ordered Ga$_{0.5}$Al$_{1.5}$O$_3$ (Cm, monoclinic), H$_\text{i}$ by the study of a defect in HSE06 (with r2SCAN's lattice and size correction) → formation energy of interstitial H⁺ at the valence-band top, from H2 gas, by HSE06 -1.90 eV